Simulation summary

Calculations on trigonal Ge₃S₇SeSn (P3m1) with PBE+D3(BJ) yield a volume of the conventional unit cell of 245.2 Å³, a number of formula units Z of 1 and a volume per atom of 20.44 Å³.
Calculations on orthorhombic Co₂LiZr₂ (Immm) with r²SCAN yield a volume of the unit cell of 155.9 Å³ and a number of atoms in the cell of 10.
Calculations on tetragonal Nb₃O₁₀RbSr₂ (P4/mbm) with r²SCAN yield a volume of the conventional unit cell (32 atoms) of 466.6 Å³.
With MACE-MPA-0 (machine-learned potential), we obtain for tetragonal FeMnPt₆ (P4/mmm) a unit cell volume (8 atoms) of 120.8 Å³.